formula & space group & method & result \\
\hline
yttrium iron silicide YFe$_{2}$Si$_{3}$ & P-3m1 & DFT-PBEsol & net magnetic moment μ 0.00 μ_B/atom \\
intermetallic Mo$_{2}$Co$_{3}$Ir$_{3}$ & Pm & DFT (r2SCAN) & logarithmic volume derivative of the magnetic moment 2.36; K 279 GPa \\